First-principles data

AgFeOF<sub>2</sub> (F222, orthorhombic) by r2SCAN+U → volume of the unit cell (80 atoms) 1085 Å³
CaLa2ZrO6 (P21) by r²SCAN → volume of the unit cell 300.4 Å³, number of atoms in the cell 20
NaCu<sub>2</sub>Te<sub>2</sub> (P-3m1, trigonal) by r²SCAN → volume of the unit cell (5 atoms) 117.8 Å³
NbNi<sub>6</sub>Ga (P-6m2, hexagonal) by r²SCAN → volume of the unit cell (Z = 1) 92.40 Å³